formula  symmetry  functional  random phase approximation (RPA) bulk modulus B [GPa]
monoclinic InZnAgTe<sub>3</sub>  Cm, no. 8  the RPA on the bulk modulus (on r2SCAN's orbitals)  46